DFT results

compound & space group & case & theory & E_form [eV] \\
\hline
hexagonal Y₁₀In₃Te₃ & P6̄2m, #189 & neutral vacancy on the Te sublattice (V_Te), 32-atom simulation cell, with respect to the elemental phases & PET-OMAD-S (machine-learned potential) & 4.14 \\